First-principles data

Q: What does DFT (r2SCAN) give for LaPd6As4 (space group P-6m2)?
A: The states at the Fermi level per eV per atom of its element (La 5d) is 0.41, the states at the Fermi level per eV per atom of its element (La 4f) is 0.091, the states at the Fermi level per eV per atom of its element (Pd 4d) is 0.33, the states at the Fermi level per eV per atom of its element (As 4s) is 0.086 and the states at the Fermi level per eV per atom of its element (As 4p) is 0.47.

Q: What does DFT (r2SCAN) give for RhLaN₃ (space group No. 65)?
A: The states at the Fermi level per eV per atom of its element (La 5d) is 0.093, the states at the Fermi level per eV per atom of its element (La 4f) is 0.027, the states at the Fermi level per eV per atom of its element (Rh 4d) is 0.35 and the states at the Fermi level per eV per atom of its element (N 2p) is 0.14.